First-principles data

[DFT-HSE06] Pb2Zr3O8 in C2/m, +1% isotropic strain within the (010) plane: calculated Eg^dir = 4.715 eV, strain energy = 0.793 meV/atom, mean in-plane stress (negative in compression) = 1.065 GPa
[DFT-r2SCAN] YPt2Zn3 in P6/mmm: shear modulus G = 54.3 GPa, Young's modulus = 144 GPa, Poisson's ratio ν = 0.33, density ρ = 11 g/cc, bulk modulus = 136 GPa, universal anisotropy factor AU = 0.07
[r²SCAN+SOC] C17H15IO2S in P-1: valence-band spin splitting Δv = 0.00 meV, valence-band spin-splitting coefficient α = 0.00 eV Å, spin splitting ΔCB = 0.00 meV, linear spin-splitting coefficient of the conduction band = 0.00 eV Å
[DFT-r2SCAN] HoCoSn in Pnma: spin polarization of the current (negative for minority spin) = 0.00 %, ωp,min over all directions = 1.40 eV, ωp (maximum over directions) = 1.57 eV, bulk resistivity times mean free path, ρ0λ = 44.9 10⁻¹⁶ Ω m², product of bulk resistivity and mean free path along the most favourable axis = 43.6 10⁻¹⁶ Ω m², product of bulk resistivity and mean free path along the least favourable axis = 47.1 10⁻¹⁶ Ω m²
[r²SCAN with HSE06 band edges] Mg2CdS3 in Fdd2, Li(Mg), 8a site at (0, 0, 0.5): FWHM at 300 K of the luminescence from electron capture by a centre of charge 0 = 0.50 eV
[DFT-r2SCAN] Ta2MoCo in Fm-3m: density of states at the Fermi level = 0.57 per eV per atom
[DFT-r2SCAN] BaRhCu in P-6m2: shear modulus G = 24.2 GPa, Young's modulus = 64.3 GPa, Poisson's ratio ν = 0.33, density ρ = 7.03 g/cc, bulk modulus = 61.1 GPa, universal anisotropy factor AU = 0.41
[DFT-r2SCAN] Mg2Ni2Ge3 in C2/m: C11 = 165 GPa, C12 = 52.1 GPa, C13 = 64.3 GPa, C22 = 189 GPa, C23 = 90.0 GPa, C33 = 158 GPa